DFT results

formula, symmetry, method, result
monoclinic La₃Pd₄Si₂, #12, DFT (r2SCAN), unit-cell volume 396.2 Å³; number of formula units Z 2
trigonal Ta₂VWN₄, #156, DFT (r2SCAN), volume of the conventional unit cell (Z = 1) 80.77 Å³; volume per atom 10.10 Å³
monoclinic TbRuO₄, #14, DFT (r2SCAN), unit-cell volume (Z = 4) 289.0 Å³
cubic niobium metal (Nb), #225, DFT-LDA, unit cell volume (4 atoms) 70.84 Å³; volume per atom 17.71 Å³